Computed values

Task: estimate the r2SCAN+rVV10 result for C18H28CoN14O2S2 (space group P-1, #2).
Answer: VBM offset between the two spin channels 0.46 eV and E_CBM(opposite spin) − E_CBM 1.54 eV

Task: estimate the r2SCAN+rVV10 result for hexagonal AlN(11-20) deposited on fcc Ni(110) (remark: an idealized interface; this method failed its lab check).
Answer: ion-relaxed inverse interfacial capacitance C_i⁻¹ -0.9 m²/F and additional equivalent oxide thickness (EOT) including ionic relaxation -0.3 Å